First-principles data

When YP5 (P21/m) is calculated with GGA-PBEsol, the conventional cell volume is 234.3 Å³, the number of atoms in the cell is 12 and the volume per atom is 19.53 Å³.
We ran r²SCAN on La7Bi (Fm-3m) and found that its unit cell volume is 1093 Å³, its number of atoms in the cell is 32 and its volume per atom is 34.15 Å³.